First-principles data

When Hg3Mn2Hf (P4/mmm, #123) is calculated with r²SCAN, the magnetic moment is 0.00 μB per formula unit. When Cs5NiO2(O2)2 (P-1) is calculated with r2SCAN+U (remark: the magnetic order is undecided), the net moment m per formula unit is 1.00 μB. We ran HSE06 on Ta4Ba5O15 (R-3m, #166) and found that its net moment per formula unit is 0.00 μB. When pyrochlore Mn2Gd2O7 is calculated with r²SCAN, the net magnetic moment is 20.00 μB/formula unit. When Zn3Ag2Ba (Cmcm, #63) is calculated with r²SCAN, the total magnetic moment is 0.00 μB per formula unit. When L21 GaHfNi2 is calculated with r2SCAN+D3, the magnetic moment per formula unit is 0.00 μB. When CuNd2SbSe5 (Pnma, #62) is calculated with r2SCAN+rVV10 (remark: 4f moments left out), the magnetic moment per formula unit is 0.00 μB. We ran r2SCAN+U on FeRaO3 (C2/m, #12) and found that its total magnetic moment is 0.00 μB/formula unit. When Mn2PbCl6 (P-31m, #162) is calculated with r²SCAN (remark: other calculations of this phase find no net moment), the magnetic moment is 10.00 μB/formula unit. We ran r²SCAN on Ca2RuO5 (P212121) and found that its total spin moment per formula unit is 0.00 μB. We ran HSE06 on BaAg2GeS4 (I-42m) and found that its magnetic moment is 0.00 μB/formula unit. When Ni3CoFe4 (P4mm, #99) is calculated with revPBE (remark: another spin order may be lower), the net moment is 13.61 μB/formula unit. When Cu5Ni5Ce2 (Amm2, #38) is calculated with PBE, the net magnetic moment is 0.28 μB per formula unit. When Ag6RhBr12 (R-3) is calculated with r2SCAN+rVV10, the total magnetic moment is 0.00 μB per formula unit. When antiperovskite CuCo3N is calculated with rSCAN, the total magnetic moment is 4.96 μB per formula unit. When Pd2S3 (Pmmn, #59) is calculated with r2SCAN+rVV10, the total magnetic moment is 0.00 μB per formula unit. We ran r2SCAN+U+rVV10 on VSnInF6 (P1, #1) and found that its total magnetic moment is 2.00 μB per formula unit. When Pb2GaTi4C2 (P63/mmc, #194) is calculated with r²SCAN, the magnetic moment is 0.00 μB/formula unit. We ran r2SCAN+rVV10 on Al2BeHg3Cu2Te8 (P-4, #81) and found that its total spin moment is 0.00 μB per formula unit. We ran r²SCAN on Fe2Ga4Al (P4/mbm) and found that its magnetic moment is 0.00 μB per formula unit. When Ba2Rb2O (P63/mmc, #194) is calculated with r²SCAN (remark: the magnetic order is undecided), the net moment m per formula unit is 0.01 μB. When PuAsTe (P4/nmm) is calculated with r²SCAN (remark: other calculations of this phase find no net moment), the magnetic moment per formula unit is 4.73 μB. When AlTc3 (Fm-3m, #225) is calculated with r²SCAN, the net magnetic moment is 0.00 μB per formula unit. When Hf2GeN4 (Fd-3m) is calculated with r²SCAN, the magnetic moment is 0.00 μB/formula unit. When HgKSb (P63/mmc, #194) is calculated with r²SCAN, the total magnetic moment per formula unit is 0.00 μB. When GaTeCl (Pnnm, #58) is calculated with r²SCAN, the total magnetic moment is 0.00 μB/formula unit. We ran r²SCAN on Sn6Cu5Ni2Sb2 (P-3m1, #164) and found that its magnetic moment is 0.00 μB/formula unit. We ran r²SCAN on Ca2Ta2O7 (Imma) and found that its magnetic moment is 0.00 μB/formula unit. When Fe9Se8 (Fm-3m) is calculated with PBEsol (remark: doubtful; another spin order may be lower), the total magnetic moment is 14.05 μB/formula unit. When Cu2NS4 (C2/m, #12) is calculated with r2SCAN+rVV10, the magnetic moment is 0.00 μB per formula unit. When InMnF5 (Pbam, #55) is calculated with r2SCAN+U, the total magnetic moment is 0.00 μB/formula unit. When ZrGa2O3 (P21/m, #11) is calculated with r²SCAN, the magnetic moment is 0.00 μB/formula unit.